Mg4VO5 (I4/m) / r²SCAN / total magnetic moment 0.00 μB/formula unit
ZrNi5 (P6/mmm) / r²SCAN / total magnetic moment per formula unit 1.55 μB